crystal & space group & theory & result \\
\hline
intermetallic Nb2Re & P-3m1, #164 & r2SCAN & volume of the unit cell 49.92 Å³; number of formula units Z 1 \\
intermetallic ScMgPtZn & F-43m, #216 & r2SCAN & volume of the conventional unit cell (Z = 4) 271.2 Å³ \\
Pb3Ge3S2Se4 & P-3m1, #164 & PBEsol & unit cell volume 286.0 Å³; number of formula units Z 1; volume per atom 23.83 Å³ \\
cerium iridium silicide CeIrSi3 & I4mm, #107 & r2SCAN & cell volume V 176.4 Å³; number of formula units Z 2; volume per atom 17.64 Å³ \\
rhodium nickel phosphide RhNiP & F-43m, #216 & PBEsol & volume of the conventional unit cell 152.7 Å³; number of formula units Z 4 \\
Mg2TiGeN4 & Pmn2_1, #31 & PET-OMat-S+D3(BJ) (machine-learned potential) & unit cell volume 192.9 Å³; number of atoms in the cell 16 \\
hafnium zirconium nitride Hf4Zr2N5 & C2/m, #12 & r2SCAN & volume of the conventional unit cell 281.6 Å³; number of formula units Z 2; volume per atom 12.80 Å³ \\
K6SbPTe8 & Amm2, #38 & PET-OMat-S (machine-learned potential) & unit cell volume (Z = 2) 1271 Å³ \\